At the r2SCAN+SOC level, mobile holes (h⁺) in CsLiSO3·2H2O (space group Cm) shows a Seebeck coefficient at 600 K and a carrier concentration of 1e+18 cm⁻³ of 788 μV/K, a Seebeck coefficient at 600 K and a carrier concentration of 1e+19 cm⁻³ of 590 μV/K, a Seebeck coefficient at 600 K and a carrier concentration of 1e+20 cm⁻³ of 391 μV/K and a Seebeck coefficient at 600 K and a carrier concentration of 1e+21 cm⁻³ of 191 μV/K. At the r2SCAN+SOC level, mobile holes (h⁺) in lutetium calcium oxyborate (space group Cm) (remark: The holes are so heavy that they may hop rather than move in bands, which the calculation assumes) shows a Seebeck coefficient at 600 K and a carrier concentration of 1e+18 cm⁻³ of 812 μV/K, a Seebeck coefficient at 600 K and a carrier concentration of 1e+19 cm⁻³ of 614 μV/K, a Seebeck coefficient at 600 K and a carrier concentration of 1e+20 cm⁻³ of 415 μV/K and a Seebeck coefficient at 600 K and a carrier concentration of 1e+21 cm⁻³ of 217 μV/K. According to HSE06+SOC, n-type carriers in tripotassium hydrogen diselenate (space group C2/c) has a Seebeck coefficient at 600 K and a carrier concentration of 1e+18 cm⁻³ of -508 μV/K, a Seebeck coefficient at 600 K and a carrier concentration of 1e+19 cm⁻³ of -312 μV/K and a Seebeck coefficient at 600 K and a carrier concentration of 1e+20 cm⁻³ of -136 μV/K. At the r2SCAN+SOC level, n-type carriers in ordered MgTe0.5S0.5 (space group R3m) shows a Seebeck coefficient at 600 K and a carrier concentration of 1e+18 cm⁻³ of -414 μV/K, a Seebeck coefficient at 600 K and a carrier concentration of 1e+19 cm⁻³ of -223 μV/K and a Seebeck coefficient at 600 K and a carrier concentration of 1e+20 cm⁻³ of -78 μV/K. At the HSE06+SOC level, holes in GeOF2 (space group Pnna) (remark: The holes are so heavy that they may hop rather than move in bands, which the calculation assumes) shows a Seebeck coefficient at 600 K and a carrier concentration of 1e+18 cm⁻³ of 876 μV/K, a Seebeck coefficient at 600 K and a carrier concentration of 1e+19 cm⁻³ of 678 μV/K, a Seebeck coefficient at 600 K and a carrier concentration of 1e+20 cm⁻³ of 479 μV/K and a Seebeck coefficient at 600 K and a carrier concentration of 1e+21 cm⁻³ of 280 μV/K. According to HSE06+SOC, n-type carriers in double perovskite La2MgO6Pt has a Seebeck coefficient at 600 K and a carrier concentration of 1e+18 cm⁻³ of -736 μV/K, a Seebeck coefficient at 600 K and a carrier concentration of 1e+19 cm⁻³ of -538 μV/K, a Seebeck coefficient at 600 K and a carrier concentration of 1e+20 cm⁻³ of -341 μV/K and a Seebeck coefficient at 600 K and a carrier concentration of 1e+21 cm⁻³ of -154 μV/K. According to HSE06+SOC, mobile holes (h⁺) in CrO12W3 (space group P1) has a Seebeck coefficient at 600 K and a carrier concentration of 1e+18 cm⁻³ of 814 μV/K, a Seebeck coefficient at 600 K and a carrier concentration of 1e+19 cm⁻³ of 616 μV/K, a Seebeck coefficient at 600 K and a carrier concentration of 1e+20 cm⁻³ of 419 μV/K and a Seebeck coefficient at 600 K and a carrier concentration of 1e+21 cm⁻³ of 231 μV/K. At the HSE06+SOC level, mobile holes (h⁺) in Ga3Ru (space group P4_2/mnm) shows a Seebeck coefficient at 600 K and a carrier concentration of 1e+18 cm⁻³ of 574 μV/K, a Seebeck coefficient at 600 K and a carrier concentration of 1e+19 cm⁻³ of 378 μV/K, a Seebeck coefficient at 600 K and a carrier concentration of 1e+20 cm⁻³ of 193 μV/K and a Seebeck coefficient at 600 K and a carrier concentration of 1e+21 cm⁻³ of 83 μV/K.